First-principles data

Task: estimate the r2SCAN+U result for MnBO₃ (space group P1̄).
Answer: Curie temperature 158 K, mean field temperature 256 K, Curie Weiss temperature 197 K, magnon bandwidth 73 meV, spin wave stiffness 55 meV Å² and exchange stiffness 1.9 pJ/m

Q: What does r2SCAN give for Na₄SnS₄ (space group P4̄2₁c) (calculated at 300 K)?
A: The lattice thermal conductivity is 1.1 W/(m K), the isotopically pure lattice thermal conductivity is 1.1 W/(m K), the lattice thermal conductivity in 100 nm grains is 0.93 W/(m K), the lattice thermal diffusivity is 0.66 mm²/s, the isochoric heat capacity is 1.63 MJ/(m³ K) and the heat capacity weighted anharmonic linewidth percent of frequency is 4.2.

Q: What does r2SCAN+rVV10 shifted to the HSE06 gap give for UTeI (space group Pmmn)?
A: The refractive index at 589 nm (along a) is 1.90, the refractive index at 589 nm (along b) is 2.42 and the refractive index at 589 nm (along c) is 2.31.

Q: What does r2SCAN give for La₃Al₁₁ (space group Immm)?
A: The permittivity at 633 nm (ε1) is -7.3 and the permittivity at 633 nm (ε2) is 27.